With r²SCAN+D3(BJ), we obtain for As2TeSeBr2 [Pm] a formation energy per atom of -0.34 eV/atom.
Calculations on NiSeS [P213] with PET-OMat-S (machine-learned potential) yield a formation energy per atom of -0.23 eV/atom.
With HSE06 hybrid DFT, we obtain for La$_3$Ni$_2$N$_6$ [I4/mmm] (remark: not the ground state; doubtful) a formation energy per atom of -0.11 eV/atom.
Calculations on NaH3As2O7 [C2/m] with r2SCAN meta-GGA yield a formation energy per atom of -1.35 eV/atom.